First-principles data

| Formula | Symmetry | Method | r2SCAN high-frequency relative permittivity |
|---|---|---|---|
| HgCd(SCN)4 | I-4 | DFT (r2SCAN) | 3.43 |
| RbBBrF3 | C2/m | DFT (r2SCAN) | 2.14 |
| V2Si2O9 | Cm, monoclinic | DFT (r2SCAN) | 2.53 |
| Cs4BiBr3 | C2/m, monoclinic | DFT (r2SCAN) | 4.06 |
| okayamalite (Ca2SiB2O7) | - | DFT (r2SCAN) | 2.99 |
| CsAu(IO3)4 | C2, monoclinic | DFT (r2SCAN) | 3.80 |
| BeB2C2 | Cc | DFT (r2SCAN) | 7.25 |
| SrSm2BeO5 | P2221 | DFT (r2SCAN) | 4.20 |
| Rb6Na2Sb2S9 | P-3m1, trigonal | DFT (r2SCAN) | 2.89 |
| Cs2VOF5 | I4mm, tetragonal | DFT (r2SCAN) | 2.27 |
| AlTaO4 | C2/m, monoclinic | DFT (r2SCAN) | 3.65 |
| LiSnF3 | R3m, rhombohedral | DFT (r2SCAN) | 2.98 |